Calculations on CdSnAsP (space group I212121) with DFT (PBEsol) yield a unit cell volume of 424.0 Å³ and a number of formula units Z of 4. Calculations on Ag₂ScAlS₂Te₂ (space group C2, No. 5) with PET-MAD-S 1.6 (machine-learned potential) yield a volume of the unit cell (16 atoms) of 433.6 Å³ and a volume per atom of 27.10 Å³. Calculations on dicalcium cuprate (space group Immm, No. 71) with SCAN yield a cell volume V (12 atoms) of 147.7 Å³. Calculations on BaBiAgSSe₂ (space group Cmcm, No. 63) with PET-OMAD-S+D3(BJ) (machine-learned potential) yield a unit cell volume (Z = 4) of 588.2 Å³. Calculations on indium monochloride (space group Cmcm, No. 63) with DFT (PBE) yield a cell volume V (Z = 4) of 243.3 Å³. Calculations on LiInSi₂As₄ (space group I4̄, No. 82) with r2SCAN+rVV10 yield a volume of the unit cell (Z = 2) of 362.1 Å³ and a volume per atom of 22.63 Å³. With MS2, we obtain for YPt₂Ni (space group P4/mmm, No. 123) a cell volume V of 63.77 Å³ and a number of atoms in the cell of 4. With DFT (r2SCAN), we obtain for NaAlSe₂ (space group I4̄2d, No. 122) a unit-cell volume (16 atoms) of 418.7 Å³ and a volume per atom of 26.17 Å³. With rev-vdW-DF2, we obtain for CaSi₂H₄I₂ (space group P3m1, No. 156) a cell volume (9 atoms) of 207.5 Å³. Calculations on FeCoB (space group Ima2) with PET-OMat-S (machine-learned potential) yield a unit-cell volume (Z = 4) of 106.5 Å³. Calculations on Pd₇Au (space group Fm3̄m, No. 225) with DFT (r2SCAN) yield a cell volume of 487.6 Å³ and a number of formula units Z of 4. With DFT (PBEsol), we obtain for CoBe3O (space group P-4m2) a unit cell volume (20 atoms) of 156.6 Å³.